Calculated properties

At the r2SCAN meta-GGA level, InAl3 in Pm-3m shows a unit cell volume of 73.76 Å³ and a number of formula units Z of 1.
According to r2SCAN meta-GGA, Gd6UO12 in R-3 has a cell volume V (hexagonal axes, 57 atoms) of 837.3 Å³.
According to PBE+U, TbCo7O12 in Im-3 has a unit cell volume (40 atoms) of 368.0 Å³.
According to HSE06+D3(BJ), Y2In2Se3S3 in Cm has a volume of the unit cell of 517.7 Å³ and a number of formula units Z of 2.
At the DFT (PBEsol) level, Pb3HfZr2O9 in Cmmm shows a cell volume (Z = 2) of 423.8 Å³.
According to PET-OMat-S (machine-learned potential), B2NP in Pmc2_1 has a unit cell volume (Z = 2) of 69.55 Å³.
At the SevenNet-l3i5 (machine-learned potential) level, TaNbAsP in Pc shows a unit cell volume of 134.9 Å³ and a number of formula units Z of 2.
At the r2SCAN+rVV10 level, NbCo2B2 in I4/mmm shows a unit cell volume of 94.94 Å³, a number of atoms in the cell of 10 and a volume per atom of 9.494 Å³.